DFT results

Compound; Symmetry; Functional; Result
Sr3Ca3Si10; C2, monoclinic; HSE12s; "cell volume V 735.0 Å³; number of formula units Z 2"
Sn3S5; R3m; HSE06+D3; "cell volume V (hexagonal axes) 548.9 Å³; number of atoms in the cell 24"
Y3TlZnP4; P-43m, cubic; PBE; "cell volume V 272.0 Å³; number of formula units Z 1"
CoSb6Se2; P-62m, hexagonal; PBEsol; cell volume V (Z = 1) 212.3 Å³
Pd3PtSi8; Pm-3m, cubic; AM05; "cell volume V (Z = 1) 189.4 Å³; volume per atom 15.78 Å³"
AgAuZnSiTe4; I-4, tetragonal; PET-MAD-S 1.6 (machine-learned potential); "cell volume V (Z = 2) 474.2 Å³; volume per atom 29.64 Å³"
Pd7In3; C2/m, monoclinic; r2SCAN; "cell volume V (Z = 2) 325.6 Å³; volume per atom 16.28 Å³"
In2BPBi2; I-4m2, tetragonal; r2SCAN; "cell volume V 335.8 Å³; number of formula units Z 2"